Computed values

## Cu2BeSnS4 (I-42m, #121)
HISS results
computed bandgap energy Eg from HISS: 1.63 eV
computed Eg^dir − Eg (HISS): 0.00 eV